Simulation summary

compound; symmetry; case; theory; remark; result
orthorhombic trinickel phosphide (Ni3P); Cmcm; -; r2SCAN; -; "spectral width of the indefinite-permittivity range 0.00 eV; average imaginary part of the interband relative permittivity (800–2500 nm) 38"
monoclinic MgZn2(AsO4)2; P21/c; N incorporated on the O sublattice, lattice site 4e (0.21, 0.57, 0.14), growth environment where the defect forms most readily; r2SCAN with HSE06 band edges; further charges may be stable; "defect formation energy at the valence band maximum (q = 0) 3.71 eV; defect formation energy at the valence band maximum (q = -1) 6.51 eV"
Ga3Bi2; R-3c; -; r2SCAN+rVV10; -; "small-sphere absorption in water over the 400–700 nm range 10 μm²/μm³; small-sphere absorption in water over the 700–1350 nm range 3.4 μm²/μm³"
tetragonal Mg-Ag-Sn compound MgAgSn2; P4/mmm; -; r2SCAN; -; "λ at the reflectance dip 660 nm; reflectance at the local minimum of the reflection spectrum 64 %"